Computed values

Crystal	Symmetry	Method	Cell volume (hexagonal axes, 36 atoms) [Å³]
Ga	R-3m	PET-OMAD-S (machine-learned potential)	770.4